First-principles data

With r2SCAN+rVV10, we obtain for Rb2PrCl5 [Pnma, #62] (at 300 K) a lattice thermal conductivity within one 100 nm grain (a) of 0.48 W/(m K), a lattice thermal conductivity within one 100 nm grain (b) of 0.85 W/(m K) and a lattice thermal conductivity within one 100 nm grain (c) of 0.52 W/(m K).
Calculations on Mg2HfPd8 [C2/m] with r2SCAN meta-GGA yield a unscreened plasma energy of free electrons of 3.51 eV, a least unscreened plasma energy over polarisations of 3.00 eV, a lowest plasmon of 9.30 eV, a plasmonic quality −ε1/ε2 at 633 nm of 0.09, a sunlight absorbed by an opaque piece of 40 % and a daylight through a 10 nm film of 21 %.